compound & symmetry & system & method & result \\
\hline
Ca1 Pt1 Zn2 & P4/mmm & - & optPBE-vdW & resistivity times mean free path, ρλ (in the basal plane) 11.27 10⁻¹⁶ Ω m²; resistivity times mean free path, ρλ (along c) 10.34 10⁻¹⁶ Ω m²; Poisson's ratio (Hill average) 0.340; longitudinal speed of sound in a polycrystal 3.485 km/s; transverse speed of sound in a polycrystal 1.714 km/s; elastic Debye temperature 215.4 K \\
Hf2 In1 N1 & R-3m & - & r2SCAN & resistivity times mean free path, ρλ (in the basal plane) 16.43 10⁻¹⁶ Ω m²; resistivity times mean free path, ρλ (along c) 17.03 10⁻¹⁶ Ω m²; energy relative to the P63/mmc structure 43.64 meV/atom \\
Ca1 N2 & I4/mmm & at the lattice parameters of SrN2 & PBEsol & resistivity times mean free path, ρλ (in the basal plane) 15.52 10⁻¹⁶ Ω m²; resistivity times mean free path, ρλ (along c) 7.364 10⁻¹⁶ Ω m² \\
Lu2N & P-3m1 & on the lattice of Y2N & r2SCAN & resistivity times mean free path, ρλ (in the basal plane) 14.18 10⁻¹⁶ Ω m²; resistivity times mean free path, ρλ (along c) 17.25 10⁻¹⁶ Ω m² \\
N1 Nb2 Ru1 & P-6m2 & - & PBEsol & resistivity times mean free path, ρλ (in the basal plane) 6.217 10⁻¹⁶ Ω m²; resistivity times mean free path, ρλ (along c) 13.00 10⁻¹⁶ Ω m² \\
C1 Si3 & R3m & 5 GPa & PBEsol & resistivity times mean free path, ρλ (in the basal plane) 11.70 10⁻¹⁶ Ω m²; resistivity times mean free path, ρλ (along c) 14.12 10⁻¹⁶ Ω m² \\
HfSn2 & I4/mmm & - & PBEsol & resistivity times mean free path, ρλ (in the basal plane) 9.689 10⁻¹⁶ Ω m²; resistivity times mean free path, ρλ (along c) 10.29 10⁻¹⁶ Ω m² \\
Hf1 Pt1 Rh1 Zn1 & I-4m2 & - & SOGGA11 & resistivity times mean free path, ρλ (in the basal plane) 43.27 10⁻¹⁶ Ω m²; resistivity times mean free path, ρλ (along c) 6.159 10⁻¹⁶ Ω m² \\
Mo & - & +0.8% (111) biaxial strain & LDA & resistivity times mean free path, ρλ (in the basal plane) 5.718 10⁻¹⁶ Ω m²; resistivity times mean free path, ρλ (along c) 5.758 10⁻¹⁶ Ω m²; energy relative to the unstrained cell 2.580 meV/atom; mean in-plane stress, positive in tension 3.459 GPa \\
Pt1 Ti2 & I4/mmm & - & GAM & resistivity times mean free path, ρλ (in the basal plane) 9.402 10⁻¹⁶ Ω m²; resistivity times mean free path, ρλ (along c) 15.58 10⁻¹⁶ Ω m² \\